Simulation summary

formula	symmetry	theory	shear modulus [GPa]	Young's modulus [GPa]
LiAlH4 (lithium aluminum hydride)	P3121, no. 152	r2SCAN	4	10